Calculated properties

Task: estimate the r²SCAN result for Sr3BiAlO6 [P21/c].
Answer: theoretical least direct gap with spin-orbit coupling 2.81 eV